{"formula": "In2SnTe", "sg": "I-42d", "xc": "r²SCAN with spin–orbit coupling", "remark": "The undoped crystal's own electrons and holes change the coefficient by 10 μV/K or more up to 10¹⁹ per cm³ at 300 K, up to 10¹⁹ at 600 K and up to 10²⁰ at 900 K, and the second set's often at heavier doping and lower temperature too. Those values, of which some even have their sign reversed, hang on the gap, and on giving electrons and holes the same relaxation time. r2SCAN usually makes a gap too narrow. HSE06 gives these bands a gap of 0.19 eV", "electrical conductivity per relaxation time σ/τ of the undoped material at room temperature [×10¹⁸ per Ω m s]": 0.38, "electrical conductivity per relaxation time σ/τ of the undoped material at 600 K [×10¹⁸ per Ω m s]": 0.99, "electrical conductivity per relaxation time σ/τ of the undoped material at 900 K [×10¹⁸ per Ω m s]": 1.9}